DFT results

| crystal | symmetry | system | method | remark | calculated band-gap energy [eV] |
|---|---|---|---|---|---|
| ScZr$_{2}$Ir$_{3}$ | P$\bar{3}$m1 | - | DFT-r2SCAN | - | 0.0 |
| Ni2CuIn2 | P-3m1 | (10-10) surface, 3.6 Å film | DFT-HSE06 | - | 0.0 |
| Na$_{2}$MgGeTe$_{4}$ | I$\bar{4}$ | - | DFT-HSE06 | - | 1.8 |
| Pb$_{2}$Ti$_{2}$O$_{5}$ | Pmmm | - | PBEsol+DMFT | - | 0.0 |
| MgMn$_{2}$O$_{4}$ | I4$_{1}$/amd | - | DFT-r2SCAN | - | 1.4 |
| Sn$_{2}$MoO$_{6}$ | P4$_{2}$/mnm | - | r2SCAN+U | - | 1.6 |
| Sr2Pb | Pnma | - | DFT-r2SCAN | - | 0.4 |
| K$_{2}$Cd$_{2}$Ge$_{2}$O$_{7}$ | P$\bar{3}$1m | - | DFT-r2SCAN | - | 2.6 |
| BaPb$_{3}$Br$_{4}$F$_{4}$ | P4mm | - | DFT-HSE06 | - | 3.9 |
| AgPS3 | C2/m | - | DFT-HSE06 | - | 2.3 |
| MnSiAl$_{2}$ | I4/mmm | - | DFT-HSE06 | - | 0.0 |
| NaCa$_{3}$OsO$_{6}$ | R$\bar{3}$c | - | DFT-HSE06 | - | 2.7 |
| Li$_{2}$PdH$_{3}$ | Immm | - | DFT-r2SCAN | - | 0.0 |
| Y$_{2}$ScNiCu$_{2}$Al$_{3}$ | Amm2 | - | HSE12s | - | 0.0 |
| TeCl | C2/m | - | DFT-HSE06 | - | 1.5 |
| NF$_{3}$ | R3m | - | DFT-HSE06 | - | 9.0 |
| RuCu$_{3}$Al$_{6}$ | P3m1 | shear strain of +1.2% between the [1$\bar{1}$00] and [0001] directions | GAM | - | 0.0 |
| La$_{5}$C$_{2}$Br$_{9}$ | Pnma | - | DFT-HSE06 | - | 2.5 |
| GeSi2 | P-3m1 | +1% biaxial strain in the (0001) plane, other dimensions held | r2SCANh | - | 1.2 |
| LaRuCoAs$_{2}$ | I$\bar{4}$m2 | fixed SrRuCoAs$_{2}$ cell | HSE12+SOC | - | 0.0 |
| YMnF7 | P21/c | - | DFT-HSE06 | - | 5.2 |
| LaSbSe | P4/nmm | - | DFT-HSE06 | - | 0.0 |
| Er$_{2}$YbSe$_{4}$ | Pnma | - | r2SCAN+rVV10 | 4f levels left out | 0.0 |
| HgMg$_{3}$S$_{2}$Se$_{2}$ | Pmm2 | - | evGW@r2SCAN | - | 3.1 |